Simulation summary

Fm-3m NaF(100) on P21 HfZrO4(001) [ferroelectric hafnia (100)]
functional: r2SCAN+rVV10
work of separation W_sep: 0.834 J m⁻²
minimum atom–atom distance between film and substrate: 2.17 Å
interface dipole: -2.63 eV

C11H14ClNOS (space group P21)
functional: r2SCAN+rVV10
mean atoms-in-molecules (AIM) charge on C: 0.05 e
mean atoms-in-molecules (AIM) charge on H: 0.05 e
mean atoms-in-molecules (AIM) charge on O: -1.33 e
mean atoms-in-molecules (AIM) charge on N: -1.38 e
mean atoms-in-molecules (AIM) charge on S: 1.70 e
mean atoms-in-molecules (AIM) charge on Cl: -0.25 e

PdZn3 (space group I4/mmm)
functional: DFT (r2SCAN)
cell volume per atom: 13.9 A^3/atom

AlMg₆Ca (space group Amm2)
functional: DFT (r2SCAN)
per-atom electron population of the occupied Al(3p) states: 3.5
E_F-referenced center of mass of the occupied Al 3p partial DOS: -2.19 eV

PdIrHfSc (space group F4̄3m)
functional: MACE-MPA-0 (machine-learned potential)
bulk modulus K: 156 GPa

Ga₂InN₃ (space group Cmc2₁), Sn dopant on an In site (SnIn), μ_i fixed by the host's decomposition phases
functional: r2SCAN with HSE06 band edges
energy of defect formation with the Fermi level at the gap centre: -0.27 eV

Cs₄GeS₄ (space group P4₂/nmc)
functional: r2SCAN + SOC
spin-splitting energy ΔE (VB): 0.00 meV
valence-band spin-splitting coefficient α: 0.00 eV Å
spin splitting of the conduction band: 0.00 meV
coefficient α of the linear-in-k spin splitting in the conduction band: 0.00 eV Å

F-43m BN(110) on Cmm2 V2MoO8(010)
functional: r2SCAN+rVV10 with HSE06 band edges
hole barrier from BN into V₂MoO₈: 0.99 eV
electron barrier from V₂MoO₈ into BN: 4.84 eV